First-principles data

Within SevenNet-l3i5 (machine-learned potential), the strontium zirconium tin oxide Sr3Zr2SnO9 [P4/mmm, #123] is found to have a unit cell volume (Z = 1) of 217.7 Å³.

Within DFT (r2SCAN), Er5Ge3C [P63/mcm, #193] is found to have a unit cell volume (Z = 2) of 387.7 Å³ and a volume per atom of 21.54 Å³.